First-principles data

compound  symmetry  case  functional  density of states within about 0.4 eV of the Fermi level [states/eV per atom]
Ta12Ag2Ir13  Fmm2  middle pair  PBEsol  0.733